Computed values

α-quartz GeO$_2$ (P3$_1$21, no. 152), (N$_\text{O}$ + H$_\text{i}$) complex by DFT (r2SCAN) => pairing energy for (N$_\text{O}$-H$_\text{i}$)[2+] formed from N$_\text{O}$[+] + H$_\text{i}$[+] (isolated defects minus complex) -0.78 eV, pairing energy for (N$_\text{O}$-H$_\text{i}$)[+] formed from N$_\text{O}$[0] + H$_\text{i}$[+] (isolated defects minus complex) 0.72 eV, pairing energy for (N$_\text{O}$-H$_\text{i}$)[0] formed from N$_\text{O}$[-] + H$_\text{i}$[+] (isolated defects minus complex) 2.72 eV
Fr$_2$KCeF$_6$ (Fm$\bar{3}$m, no. 225) by r2SCAN+U shifted to the HSE06 gap => refractive index in the long-wavelength limit 1.51, electronic part of the relative permittivity (ε$_{el}$) 2.29, index of refraction at 589 nm 1.52, Abbe no. 75, optical absorption edge at 1 μm⁻¹ (direct transitions only) 5.20 eV, calculated excess of the optical onset over the energy gap 1.80 eV